{"formula": "RbTlI2", "sg": "P4/mmm", "xc": "r2SCAN+rVV10", "cell volume V [Å³]": 156.2, "number of atoms in the cell": 4}
{"formula": "cubic KURuO6", "sg": "F-43m", "xc": "r2SCAN", "volume of the unit cell [Å³]": 515.9, "number of atoms in the cell": 36, "volume per atom [Å³]": 14.33}
{"formula": "trigonal HfNbPtS6", "sg": "P3m1", "xc": "rev-vdW-DF2", "volume of the unit cell [Å³]": 179.8, "number of atoms in the cell": 9}
{"formula": "Ge4P5N3", "sg": "R3", "xc": "PET-OMat-S (machine-learned potential)", "conventional cell volume (hexagonal axes, Z = 3) [Å³]": 529.6, "volume per atom [Å³]": 14.71}
{"formula": "rhombohedral PtNi3", "sg": "R-3m", "xc": "PET-OMat-S (machine-learned potential)", "conventional cell volume (hexagonal axes) [Å³]": 147.6, "number of atoms in the cell": 12}
{"formula": "hexagonal CaAgAs", "sg": "P-62m", "xc": "PET-OMat-S (machine-learned potential)", "cell volume (Z = 3) [Å³]": 196.7}
{"formula": "monoclinic CsZn2I5", "sg": "C2", "xc": "HSE06", "unit-cell volume [Å³]": 723.1, "number of atoms in the cell": 16}
{"formula": "AgAlTe2", "sg": "I-42d", "xc": "HSE06", "conventional cell volume (16 atoms) [Å³]": 492.4}
{"formula": "tetragonal Mn4Pd3Ni", "sg": "P4/mmm", "xc": "PET-OMat-S (machine-learned potential)", "volume of the conventional unit cell (Z = 1) [Å³]": 115.4}
{"formula": "tetragonal MnAs2O4", "sg": "P42/mbc", "xc": "r2SCAN+U", "unit-cell volume [Å³]": 425.0, "number of atoms in the cell": 28}
{"formula": "monoclinic LiBaInSb2", "sg": "P2/m", "xc": "PBE", "volume of the unit cell (Z = 2) [Å³]": 326.2, "volume per atom [Å³]": 32.62}
{"formula": "In2GaAlS6", "sg": "R3", "xc": "r2SCAN", "conventional cell volume (hexagonal axes) [Å³]": 597.7, "number of formula units Z": 3}
{"formula": "La4Ga3Si3ClF", "sg": "R3m", "xc": "r2SCAN+rVV10", "unit cell volume (hexagonal axes, 36 atoms) [Å³]": 812.2}
{"formula": "monoclinic BaAl4Se7", "sg": "Pc", "xc": "PBE+D3", "volume of the conventional unit cell [Å³]": 619.4, "number of atoms in the cell": 24, "volume per atom [Å³]": 25.81}
{"formula": "cubic SrHfIrAl", "sg": "F-43m", "xc": "LDA", "unit cell volume [Å³]": 292.6, "number of atoms in the cell": 16, "volume per atom [Å³]": 18.29}
{"formula": "Cu2HgSnSTe2Se", "sg": "Cm", "xc": "r2SCAN+rVV10", "volume of the unit cell [Å³]": 417.2, "number of formula units Z": 2}
{"formula": "Y7TaSi8O28", "sg": "P1", "xc": "r2SCAN", "conventional cell volume [Å³]": 559.7, "number of formula units Z": 1, "volume per atom [Å³]": 12.72}
{"formula": "tetragonal TlGa4As3S2", "sg": "P-4m2", "xc": "r2SCAN+rVV10", "volume of the conventional unit cell (Z = 1) [Å³]": 228.7, "volume per atom [Å³]": 22.87}
{"formula": "Gd3AlO6", "sg": "Cmc21", "xc": "r2SCAN", "unit cell volume (Z = 4) [Å³]": 545.2, "volume per atom [Å³]": 13.63}
{"formula": "tetragonal MoRu3Cu2", "sg": "P4/mmm", "xc": "optB88-vdW", "volume of the conventional unit cell (Z = 1) [Å³]": 82.20, "volume per atom [Å³]": 13.70}
{"formula": "hexagonal Ta3TiV2N6", "sg": "P-6", "xc": "SCAN+rVV10", "unit-cell volume [Å³]": 124.3, "number of formula units Z": 1, "volume per atom [Å³]": 10.36}
{"formula": "rhombohedral MgFe2S4", "sg": "R3m", "xc": "r2SCAN", "unit cell volume (hexagonal axes, Z = 6) [Å³]": 795.5}
{"formula": "tetragonal KAl(CN2)2", "sg": "I-42d", "xc": "r2SCAN+rVV10", "unit-cell volume (Z = 4) [Å³]": 482.6}
{"formula": "cubic PbCaNbSnO6", "sg": "F-43m", "xc": "SevenNet-0 (machine-learned potential)", "unit-cell volume (40 atoms) [Å³]": 551.8}